{"compound": "DyRh3B2", "space_group": "P6/mmm", "method": "r2SCAN", "single-crystal elastic constant C11 [GPa]": 405, "single-crystal elastic constant C12 [GPa]": 117, "single-crystal elastic constant C13 [GPa]": 172, "single-crystal elastic constant C33 [GPa]": 321, "single-crystal elastic constant C44 [GPa]": 109}
{"compound": "Ga2Pd9Zr", "space_group": "P4/mmm, #123", "method": "r2SCAN", "single-crystal elastic constant C11 [GPa]": 223, "single-crystal elastic constant C12 [GPa]": 151, "single-crystal elastic constant C13 [GPa]": 156, "single-crystal elastic constant C33 [GPa]": 215, "single-crystal elastic constant C44 [GPa]": 88.4, "single-crystal elastic constant C66 [GPa]": 78.9}
{"compound": "Mo2Zr2C3", "space_group": "C2/m, #12", "method": "r2SCAN", "single-crystal elastic constant C44 [GPa]": 130, "single-crystal elastic constant C55 [GPa]": 75.2, "single-crystal elastic constant C66 [GPa]": 173, "single-crystal elastic constant C15 [GPa]": 41.1, "single-crystal elastic constant C25 [GPa]": -14.6, "single-crystal elastic constant C35 [GPa]": 48.3}
{"compound": "TiMo2Sn", "space_group": "Ama2", "method": "r2SCAN", "single-crystal elastic constant C44 [GPa]": 118, "single-crystal elastic constant C55 [GPa]": 72.7, "single-crystal elastic constant C66 [GPa]": 77.0}
{"compound": "HgZn3S4", "space_group": "Pmn21", "method": "r2SCAN", "single-crystal elastic constant C11 [GPa]": 112, "single-crystal elastic constant C12 [GPa]": 56.8, "single-crystal elastic constant C13 [GPa]": 45.8, "single-crystal elastic constant C22 [GPa]": 112, "single-crystal elastic constant C23 [GPa]": 45.6, "single-crystal elastic constant C33 [GPa]": 137}
{"compound": "La2CrO5", "space_group": "Pnma", "method": "r2SCAN+U", "single-crystal elastic constant C44 [GPa]": 60.4, "single-crystal elastic constant C55 [GPa]": 50.9, "single-crystal elastic constant C66 [GPa]": 62.0}
{"compound": "TcBr4", "space_group": "Pbca, #61", "method": "r2SCAN+rVV10", "single-crystal elastic constant C44 [GPa]": 6.0, "single-crystal elastic constant C55 [GPa]": 13.9, "single-crystal elastic constant C66 [GPa]": 9.2}
{"compound": "SrMgVP2O8", "space_group": "P-1, #2", "method": "r2SCAN+U", "single-crystal elastic constant C24 [GPa]": 1.2, "single-crystal elastic constant C25 [GPa]": 5.2, "single-crystal elastic constant C26 [GPa]": 12.7, "single-crystal elastic constant C34 [GPa]": 0.7, "single-crystal elastic constant C35 [GPa]": 8.8, "single-crystal elastic constant C36 [GPa]": 3.9}
{"compound": "PbNa6Br8", "space_group": "Fm-3m, #225", "method": "r2SCAN+rVV10", "single-crystal elastic constant C11 [GPa]": 42.9, "single-crystal elastic constant C12 [GPa]": 8.7, "single-crystal elastic constant C44 [GPa]": 9.4}
{"compound": "SnMgAsP", "space_group": "I212121, #24", "method": "r2SCAN+rVV10", "single-crystal elastic constant C44 [GPa]": 37.7, "single-crystal elastic constant C55 [GPa]": 37.9, "single-crystal elastic constant C66 [GPa]": 34.4}
{"compound": "VTaMg2O6", "space_group": "R3, #146", "method": "r2SCAN+U and HSE06", "single-crystal elastic constant C11 [GPa]": 328, "single-crystal elastic constant C12 [GPa]": 138, "single-crystal elastic constant C13 [GPa]": 117, "single-crystal elastic constant C33 [GPa]": 307, "single-crystal elastic constant C44 [GPa]": 75.6, "single-crystal elastic constant C14 [GPa]": 8.4}
{"compound": "FeCu3La2Sr2O10", "space_group": "Pbam, #55", "method": "r2SCAN+U", "single-crystal elastic constant C11 [GPa]": 195, "single-crystal elastic constant C12 [GPa]": 118, "single-crystal elastic constant C13 [GPa]": 100, "single-crystal elastic constant C22 [GPa]": 197, "single-crystal elastic constant C23 [GPa]": 101, "single-crystal elastic constant C33 [GPa]": 298}
{"compound": "CuIrSc3", "space_group": "Cmcm, #63", "method": "r2SCAN", "single-crystal elastic constant C11 [GPa]": 168, "single-crystal elastic constant C12 [GPa]": 72.1, "single-crystal elastic constant C13 [GPa]": 61.8, "single-crystal elastic constant C22 [GPa]": 123, "single-crystal elastic constant C23 [GPa]": 73.0, "single-crystal elastic constant C33 [GPa]": 167}
{"compound": "Ga2PtSr2", "space_group": "C2/m, #12", "method": "r2SCAN", "single-crystal elastic constant C44 [GPa]": 25.3, "single-crystal elastic constant C55 [GPa]": 23.7, "single-crystal elastic constant C66 [GPa]": 19.4, "single-crystal elastic constant C15 [GPa]": -6.4, "single-crystal elastic constant C25 [GPa]": -5.9, "single-crystal elastic constant C35 [GPa]": -10.2}
{"compound": "β-Ga2O3", "space_group": "C2/m", "method": "r2SCAN", "single-crystal elastic constant C44 [GPa]": 54.5, "single-crystal elastic constant C55 [GPa]": 74.4, "single-crystal elastic constant C66 [GPa]": 99.2, "single-crystal elastic constant C15 [GPa]": -19.2, "single-crystal elastic constant C25 [GPa]": 13.1, "single-crystal elastic constant C35 [GPa]": 8.9}
{"compound": "Ba4N12Te", "space_group": "R-3, #148", "method": "r2SCAN", "single-crystal elastic constant C11 [GPa]": 47.1, "single-crystal elastic constant C12 [GPa]": 14.3, "single-crystal elastic constant C13 [GPa]": 24.0, "single-crystal elastic constant C33 [GPa]": 78.5, "single-crystal elastic constant C44 [GPa]": 22.2, "single-crystal elastic constant C14 [GPa]": 2.8}
{"compound": "C3H10Mn2N2Se2", "space_group": "Cmc21, #36", "method": "r2SCAN+rVV10", "single-crystal elastic constant C44 [GPa]": 5.8, "single-crystal elastic constant C55 [GPa]": 6.8, "single-crystal elastic constant C66 [GPa]": 6.0}
{"compound": "Zn4Cu4Pt", "space_group": "I4/mmm, #139", "method": "r2SCAN", "single-crystal elastic constant C11 [GPa]": 228, "single-crystal elastic constant C12 [GPa]": 78.9, "single-crystal elastic constant C13 [GPa]": 136, "single-crystal elastic constant C33 [GPa]": 173, "single-crystal elastic constant C44 [GPa]": 73.7, "single-crystal elastic constant C66 [GPa]": 16.4}
{"compound": "C16H8Cl2Cu2N4O2", "space_group": "P-1", "method": "r2SCAN+rVV10", "single-crystal elastic constant C45 [GPa]": 2.0, "single-crystal elastic constant C46 [GPa]": -7.4, "single-crystal elastic constant C56 [GPa]": -0.9}
{"compound": "Fe3Y", "space_group": "R-3m, #166", "method": "r2SCAN", "single-crystal elastic constant C11 [GPa]": 184, "single-crystal elastic constant C12 [GPa]": 73.2, "single-crystal elastic constant C13 [GPa]": 64.6, "single-crystal elastic constant C33 [GPa]": 212, "single-crystal elastic constant C44 [GPa]": 49.6, "single-crystal elastic constant C14 [GPa]": 6.2}
{"compound": "ScPd2", "space_group": "C2/m", "method": "r2SCAN", "single-crystal elastic constant C44 [GPa]": 69.7, "single-crystal elastic constant C55 [GPa]": 49.5, "single-crystal elastic constant C66 [GPa]": 68.5, "single-crystal elastic constant C15 [GPa]": 17.3, "single-crystal elastic constant C25 [GPa]": -6.4, "single-crystal elastic constant C35 [GPa]": -20.9}
{"compound": "Sc4CS", "space_group": "Imma, #74", "method": "r2SCAN", "single-crystal elastic constant C11 [GPa]": 176, "single-crystal elastic constant C12 [GPa]": 31.8, "single-crystal elastic constant C13 [GPa]": 42.6, "single-crystal elastic constant C22 [GPa]": 115, "single-crystal elastic constant C23 [GPa]": 62.3, "single-crystal elastic constant C33 [GPa]": 115}
{"compound": "GeVSe3", "space_group": "P21/m, #11", "method": "r2SCAN+rVV10", "single-crystal elastic constant C46 [GPa]": -2.2}
{"compound": "Ag2SbTe2Se", "space_group": "Cmc21", "method": "r2SCAN+rVV10", "single-crystal elastic constant C44 [GPa]": 10.2, "single-crystal elastic constant C55 [GPa]": 0.8, "single-crystal elastic constant C66 [GPa]": 5.5}
{"compound": "Bi2MgTe4", "space_group": "R-3m", "method": "r2SCAN+rVV10", "single-crystal elastic constant C11 [GPa]": 67.0, "single-crystal elastic constant C12 [GPa]": 22.6, "single-crystal elastic constant C13 [GPa]": 17.4, "single-crystal elastic constant C33 [GPa]": 42.0, "single-crystal elastic constant C44 [GPa]": 12.2, "single-crystal elastic constant C14 [GPa]": -1.2}
{"compound": "ZrY2CaO6", "space_group": "R3, #146", "method": "r2SCAN", "single-crystal elastic constant C15 [GPa]": 6.7}
{"compound": "LaAsP4", "space_group": "P21/m, #11", "method": "r2SCAN", "single-crystal elastic constant C46 [GPa]": -7.4}
{"compound": "KSe3", "space_group": "C2, #5", "method": "r2SCAN+rVV10 and r2SCAN", "single-crystal elastic constant C44 [GPa]": 3.3, "single-crystal elastic constant C55 [GPa]": 8.1, "single-crystal elastic constant C66 [GPa]": 2.9, "single-crystal elastic constant C15 [GPa]": -8.0, "single-crystal elastic constant C25 [GPa]": -1.4, "single-crystal elastic constant C35 [GPa]": -3.4}
{"compound": "parafransoletite (Ca3Be2(HPO4)2(PO4)2·4H2O)", "method": "r2SCAN", "single-crystal elastic constant C11 [GPa]": 101, "single-crystal elastic constant C12 [GPa]": 39.1, "single-crystal elastic constant C13 [GPa]": 49.1, "single-crystal elastic constant C22 [GPa]": 98.1, "single-crystal elastic constant C23 [GPa]": 30.6, "single-crystal elastic constant C33 [GPa]": 82.1}
{"compound": "Cu5Mg", "space_group": "C2/m, #12", "method": "r2SCAN", "single-crystal elastic constant C46 [GPa]": -0.8}
{"compound": "YAgIn6", "space_group": "Cmmm", "method": "r2SCAN", "remark": "elastically unstable", "single-crystal elastic constant C44 [GPa]": 0.9, "single-crystal elastic constant C55 [GPa]": 23.8, "single-crystal elastic constant C66 [GPa]": -13.6}
{"compound": "RuCuZn2", "space_group": "P4/mmm", "method": "r2SCAN", "single-crystal elastic constant C11 [GPa]": 272, "single-crystal elastic constant C12 [GPa]": 96.6, "single-crystal elastic constant C13 [GPa]": 152, "single-crystal elastic constant C33 [GPa]": 220, "single-crystal elastic constant C44 [GPa]": 125, "single-crystal elastic constant C66 [GPa]": 64.3}